Computed values

| Compound | Space group | Functional | Result |
|---|---|---|---|
| TlBO3 | R-3c | r2SCAN+rVV10 | unit cell volume (hexagonal axes, Z = 6) 342.3 Å³ |
| Sr8Li | I4/mmm | r²SCAN | unit cell volume 943.9 Å³; number of formula units Z 2 |
| Cu2Mg5Ca | Immm | r²SCAN | volume of the unit cell 344.3 Å³; number of formula units Z 2 |
| SnIn2CdO6 | R-3 | PET-MAD-S 1.6 (machine-learned potential) | volume of the conventional unit cell (hexagonal axes) 401.9 Å³; number of formula units Z 3; volume per atom 13.40 Å³ |